{"formula": "AuAgCu2", "sg": "Fm-3m, cubic", "case": "Mössbauer signal from 197Au nuclei", "xc": "DFT-r2SCAN", "quadrupole splitting (Au) [mm/s]": 0.00}
{"formula": "V2Ti3O9", "sg": "C2/c, monoclinic", "case": "at 600 kelvin", "xc": "r2SCAN+U", "lattice thermal conductivity within one 100 nm grain (a) [W/(m K)]": 3.1, "lattice thermal conductivity within one 100 nm grain (b) [W/(m K)]": 3.2, "lattice thermal conductivity within one 100 nm grain (c) [W/(m K)]": 3.3}
{"formula": "ZnRh2Ca2", "sg": "Immm, orthorhombic", "xc": "DFT-r2SCAN", "field gradient Vzz (Ca) [×10²¹ V/m²]": -2.91, "field gradient's asymmetry (Ca)": 0.43, "quadrupole coupling size (Ca) [MHz]": 2.87, "highest NQR line (Ca) [MHz]": 0.604, "field gradient Vzz (Rh) [×10²¹ V/m²]": -8.56, "field gradient's asymmetry (Rh)": 0.48}
{"formula": "Na3OCl", "sg": "Pm-3m, cubic", "case": "selenium substituting for chlorine (Se(Cl)), growth conditions most conducive to defect formation", "xc": "r2SCAN with HSE06 band edges", "remark": "further charges may be stable", "formation energy with Fermi level at valence band top (charge 0) [eV]": 0.54, "formation energy with Fermi level at valence band top (charge -1) [eV]": 1.93}
{"formula": "Sr8Pd3In4N5", "sg": "Immm", "xc": "DFT-r2SCAN", "formation energy [eV per atom]": -0.6}
{"formula": "Co3Mn5", "sg": "Cmmm, orthorhombic", "xc": "DFT-r2SCAN", "log moment slope with log volume": 0.59, "hydrostatic bulk modulus [GPa]": 144}
{"formula": "P4/mmm MnPd(110) on F-43m BeS(110)", "xc": "r2SCAN+rVV10", "remark": "this method failed a lab check: work of separation", "work of separation [J/m²]": 1.16}
{"formula": "Zn3SeC3", "sg": "P-6m2, hexagonal", "xc": "DFT-HSE06", "calculated band gap [eV]": 0.0}
{"formula": "GeO6S2", "sg": "P2_1/c, No. 14", "case": "dysprosium at the germanium position, growth conditions most conducive to defect formation", "xc": "r2SCAN with HSE06 band edges", "remark": "further charges may be stable", "formation energy with Fermi level at valence band top (charge +1) [eV]": 1.91, "formation energy with Fermi level at valence band top (charge 0) [eV]": 3.23, "formation energy with Fermi level at valence band top (charge -1) [eV]": 5.52}
{"formula": "V2Ti2GeSi", "sg": "P4mm, tetragonal", "xc": "DFT-r2SCAN", "remark": "elastically unstable", "density [g/cm³]": 5.63}
{"formula": "Ir2Ni4Ca", "sg": "I4/mmm, tetragonal", "xc": "DFT-r2SCAN", "states at the Fermi level [per eV per atom]": 0.69}
{"formula": "NpSc5N6", "sg": "C2/m, monoclinic", "xc": "DFT-r2SCAN", "volume [Å³ per atom]": 12}